Formula; Space group; Case; measured; Functional; Remark; Result
ordered Cu3In0.2Al0.8; P4/mmm; -; -; r2SCAN; -; "shortest Cu–Al distance 2.56 angstrom; shortest Cu–Cu distance 2.56 angstrom; shortest Cu–In distance 2.61 angstrom"
NaTl2SbO6; R3; -; -; r2SCAN shifted to the HSE06 gap; -; "refractive index perpendicular to the c axis at 589 nm 2.38; c-axis refractive index at 589 nm 2.31"
LaPtPdAl2; P4/nmm; neutral Al vacancy (5-fold site), 30-atom cell, from the pure elements; -; PBEsol; -; formation energy E_f 1.99 eV
Pd2AgSn; Fm-3m; -; -; r2SCAN; -; "ω_p 7.63 eV; root-mean-square Fermi velocity 10.2 ×10⁵ m/s; product of electrical resistivity ρ and carrier mean free path λ 8.59 ×10⁻¹⁶ Ω m²"
NbSi; Cmcm; -; -; PBEsol; -; E_f -0.64 eV/atom
Ge/MgS on Ge(110); -; -; -; HSE06 with spin–orbit coupling; this method failed a lab check: barrier for electrons; conduction band offset of MgS with respect to Ge 0.501 eV
RhSbS3; Pnma; at 300 kelvin; -; r2SCAN; -; "ω at 50% κ_ph accumulation 70 cm^-1; ω at 90% κ_ph accumulation 166 cm^-1"
Cs2ZrO3; Cmcm; -; -; r2SCAN; -; "mean on-site force constant Φ_ii of Cs 42 N/m; mean on-site force constant Φ_ii of Zr 448 N/m; mean on-site force constant Φ_ii of O 155 N/m"
Ba4PdO6; R-3c; at 300 kelvin; -; r2SCAN; -; "ω at 50% κ_ph accumulation 46 cm^-1; ω at 90% κ_ph accumulation 168 cm^-1"
YLu3S8; P1; -; -; r2SCAN; without LO-TO splitting; ω_max(Γ) 522 cm^-1
beta-SbO2; C2/c; -; SbO2 (phase not stated): optical gap = 2.95 eV (UV spectroscopy); evGW0@r2SCAN; -; computed bandgap energy 4.13 eV
zinc-blende InP; -; diffusion of P-site Se via P vacancies, q=+2; -; RPA+ on HSE06's orbitals; "The guest and the vacancy have formal charges of one sign, so they may repel, and be kept together only by the definition; The program warned of gap_may_close; this method missed its lab check"; three-dimensional diffusion barrier 2.37 eV
CaY2ZrN4; P2/m; -; -; r2SCAN; -; "elastic stiffness constant C11 368 GPa; elastic stiffness constant C12 85.1 GPa; elastic stiffness constant C13 84.7 GPa; elastic stiffness constant C22 350 GPa; elastic stiffness constant C23 80.9 GPa; elastic stiffness constant C33 351 GPa"
CaAg6Sn6; Immm; -; -; r2SCAN; -; "occupation n_4d per Ag atom 9.8; occupied Ag 4d band center relative to the Fermi level -5.36 eV; occupation n_5s per Sn atom 1.7; occupied Sn 5s band center relative to the Fermi level -7.22 eV; occupation n_5p per Sn atom 2.9; occupied Sn 5p band center relative to the Fermi level -3.17 eV"
CaMo3(BO3)4; C2; -; -; r2SCAN+U; -; Curie–Weiss temperature 11 K
Y2Pt8Sb; Amm2; -; -; r2SCAN; -; "average Y Bader charge 1.92 e; average Pt Bader charge -0.57 e; average Sb Bader charge 0.69 e"